HSE06 hybrid DFT gives Zr₂RuGe (#11) (with the lattice vectors of Zr₂CoGe) a min. optical phonon freq. at Γ (imag. as negative) of 98.62 cm^-1.
r2SCAN meta-GGA gives Sc8C3N (R-3m) an elastic constant C11 of 231 GPa, an elastic constant C12 of 58.8 GPa, an elastic constant C13 of 27.2 GPa, an elastic constant C33 of 172 GPa, an elastic constant C44 of 34.4 GPa and an elastic constant C14 of 11.1 GPa.
r2SCAN meta-GGA gives BaTiP₂S₈ (#147) (biaxially strained by +1.5% in the (0001) plane) (remark: doubtful) a direction-averaged optical dielectric constant of 8.748 and a long-wavelength index of refraction (isotropic average) of 2.958.
r2SCAN meta-GGA predicts that F on O's site next to Sr on La's site in rhombohedral LaAlO3 (R-3c) has a lowest calculated energy vs. the NN pair (charge 0, separation 4.56 Å) of 0.10 eV, a lowest calculated energy vs. the NN pair (charge 0, separation 4.64 Å) of 0.11 eV, a lowest calculated energy vs. the NN pair (charge 0, separation 4.65 Å) of 0.11 eV and a lowest calculated energy vs. the NN pair (charge 0, separation 4.74 Å) of 0.11 eV.